Computed values

compound; symmetry; method; result
Cu4Sn3Pb5; P-43m; SOGGA; unit cell volume (Z = 1) 277.8 Å³
CrRu3Co2; Amm2, orthorhombic; DFT (PBEsol); "unit cell volume 143.0 Å³; number of atoms in the cell 12"
GeP; Cmc21, orthorhombic; rev-vdW-DF2; "unit cell volume 1052 Å³; number of formula units Z 24"
BaPtZn2Si; I4mm, tetragonal; DFT (r2SCAN); unit cell volume (10 atoms) 206.0 Å³
WRuSiGe3; Cm; DFT (r2SCAN); unit cell volume (12 atoms) 174.0 Å³
ScInGa2N4; Cm; hybrid DFT (HSE06); "unit cell volume 171.7 Å³; number of formula units Z 2"
BaSrTi2O6; I4mm; SevenNet-0 (machine-learned potential); unit cell volume (20 atoms) 259.6 Å³
TiZr15; Pm-3m; DFT (PBEsol); "unit cell volume 344.4 Å³; number of atoms in the cell 16; volume per atom 21.53 Å³"